formula; system; method; a [Å]; c lattice constant [Å]; average bond length at the dopant site (12 nearest neighbors) [Å]; relative variation of the volume per atom [%]
Ruddlesden–Popper Sr₃Ti₂O₇; point defect In_Sr (12-fold site), 1 in 6; DFT-r2SCAN; 3.925; 20.40; 2.810; 0.914